According to DFT (LDA), Sn2STe (P4/mmm) has an energy relative to the Amm2 structure of 21.81 meV/atom.